First-principles data

rSCAN gives Sc2Ge2S7 (C2/m) a calculated minimum direct energy gap of 1.282 eV.
r²SCAN+D3(BJ) predicts that a SrSeO3(100) slab (P21/m) (t_film = 16.9 Å) (remark: doubtful: it includes the strain energy of another functional's geometry) has a specific surface energy of 0.80 J/m².
r²SCAN+U+rVV10 predicts that Rb2MnSnBr6 (Fm-3m) has a n(Rb 4p) per atom summed over filled states of 6.0, a centroid of the occupied Rb 4p PDOS (E_VBM = 0) of -10.88 eV, a n(Mn 3d) per atom summed over filled states of 5.2, a centroid of the occupied Mn 3d PDOS (E_VBM = 0) of -3.99 eV, a n(Sn 5s) per atom summed over filled states of 1.9 and a centroid of the occupied Sn 5s PDOS (E_VBM = 0) of -5.20 eV.
DFT (r2SCAN) predicts that Ti4GeSi (P4/mcc) has a Ti 3d PDOS at E_F (states/eV/Ti atom) of 0.57, a Ge 4s PDOS at E_F (states/eV/Ge atom) of 0.010, a Ge 4p PDOS at E_F (states/eV/Ge atom) of 0.070 and a Si 3p PDOS at E_F (states/eV/Si atom) of 0.069.